Simulation summary

ZrSiO4 (I4_1/amd, no. 141), Al at the Si position complexed with Al at the Si position by PBE0 (remark: the host may rearrange around Al_Si–Al_Si(+1)) => (+1/0) thermodynamic transition level above the valence band edge 0.81 eV
HgMg3S4 (Pmn2_1, no. 31), Hg antisite on the S site by hybrid DFT (HSE06) (remark: further charges may be stable) => (+2/0) thermodynamic transition level above the valence band edge 2.05 eV, (+2/0) thermodynamic transition level below the conduction band edge 1.17 eV, (0/−2) thermodynamic transition level above the valence band edge 3.18 eV, (0/−2) thermodynamic transition level below the conduction band edge 0.04 eV
Cd4TeSe3 (P-43m, no. 215), vacancy on the Se sublattice by r²SCAN+rVV10 with HSE06 band edges (remark: further charges may be stable) => (+2/0) thermodynamic transition level above the valence band edge 0.90 eV, (+2/0) thermodynamic transition level below the conduction band edge 0.50 eV
YLa3O6 (R-3, no. 148), H interstitial by r²SCAN with HSE06 band edges => (+1/−1) thermodynamic transition level above the valence band edge 3.27 eV, (+1/−1) thermodynamic transition level below the conduction band edge 2.11 eV
wurtzite MgSe, vacancy on the Se sublattice by r²SCAN+rVV10 with HSE06 band edges (remark: further charges may be stable) => (+2/0) thermodynamic transition level above the valence band edge 2.00 eV, (+2/0) thermodynamic transition level below the conduction band edge 1.68 eV
Zn3Te2Se (Cc, no. 9), vacancy on the Se sublattice by DD-RSH-CAM (remark: further charges may be stable) => (+2/0) thermodynamic transition level above the valence band edge 1.06 eV, (+2/0) thermodynamic transition level below the conduction band edge 1.66 eV, (0/−2) thermodynamic transition level above the valence band edge 1.95 eV, (0/−2) thermodynamic transition level below the conduction band edge 0.77 eV
Bi3B5O12 (Pnma, no. 62), F at the O position, Wyckoff 4c, x = 0.34, y = 0.25, z = 0.15 by r²SCAN+rVV10 with HSE06 band edges => (+1/0) thermodynamic transition level above the valence band edge 3.50 eV, (+1/0) thermodynamic transition level below the conduction band edge 1.20 eV
baddeleyite (ZrO2), C at the O position complexed with Ca at the Zr position by DFT (r2SCAN) => (−1/−2) thermodynamic transition level above the valence band edge 2.88 eV, (−2/−4) thermodynamic transition level above the valence band edge 2.96 eV
YAG (Al5Y3O12) (Ia-3d, no. 230), Hf at the Y position by hybrid DFT (HSE06) (remark: further charges may be stable) => (+1/0) thermodynamic transition level above the valence band edge 5.50 eV, (+1/0) thermodynamic transition level below the conduction band edge 0.81 eV
YZnAsO (P4/nmm), O vacancy by hybrid DFT (HSE06) (remark: further charges may be stable) => (+2/+1) thermodynamic transition level above the valence band edge 0.37 eV, (+2/+1) thermodynamic transition level below the conduction band edge 1.43 eV, (+1/0) thermodynamic transition level above the valence band edge 1.09 eV, (+1/0) thermodynamic transition level below the conduction band edge 0.71 eV
WO3 (Pbcn), W vacancy by r²SCAN with HSE06 band edges (remark: further charges may be stable) => (+2/+1) thermodynamic transition level above the valence band edge 1.35 eV, (+2/+1) thermodynamic transition level below the conduction band edge 1.53 eV, (+1/−1) thermodynamic transition level above the valence band edge 1.53 eV, (+1/−1) thermodynamic transition level below the conduction band edge 1.35 eV, (−1/−2) thermodynamic transition level above the valence band edge 1.89 eV, (−1/−2) thermodynamic transition level below the conduction band edge 0.99 eV
Pd2La2O5 (P4_2/m, no. 84), vacancy on the Pd sublattice by r²SCAN with HSE06 band edges (remark: further charges may be stable) => (−1/−2) thermodynamic transition level above the valence band edge 0.77 eV, (−1/−2) thermodynamic transition level below the conduction band edge 2.11 eV
Al2BiS4 (P4/nnc, no. 126), Br at the S position by hybrid DFT (HSE06) => (+1/−1) thermodynamic transition level above the valence band edge 2.52 eV, (+1/−1) thermodynamic transition level below the conduction band edge 0.85 eV
CdAg2SiSe4 (I-42m, no. 121), vacancy on the Ag sublattice by r²SCAN+rVV10 with HSE06 band edges => (0/−1) thermodynamic transition level above the valence band edge 0.10 eV, (0/−1) thermodynamic transition level below the conduction band edge 1.30 eV
SnBeAg2Se4 (I-4, no. 82), Al at the Be position by DD-RSH-CAM => (+1/0) thermodynamic transition level above the valence band edge 1.75 eV, (+1/0) thermodynamic transition level below the conduction band edge 0.02 eV
ZrHfO4 (Pc, no. 7), La at the Zr position complexed with Mg at the Hf position, ordered arrangement of the alloy atoms by DFT (r2SCAN) (remark: the host may rearrange around La_Zr–Mg_Hf(0); the host may rearrange around La_Zr–Mg_Hf(-1)) => (0/−1) thermodynamic transition level above the valence band edge 0.44 eV